Crystal; Symmetry; Method; f-electron excitation energy to the unoccupied bands in the Hubbard-I approximation [eV]
TbVO4; I41/amd; DFT (PBEsol); 3.7